Formula & Theory & Remark & Dielectric constant κ (static) \\
\hline
amorphous Si87B13 oxynitride with 28% N & r²SCAN & a learned potential made the glass & 4.654 \\